Calculated properties

ordered Hg₀.₅Zn₀.₅Se₀.₆₂₅S₀.₃₇₅ in P1
functional: LDA
enthalpy of mixing ΔH_mix from the Pna21 end members HgZnS₂ and HgZnSe₂: 1.315 meV atom⁻¹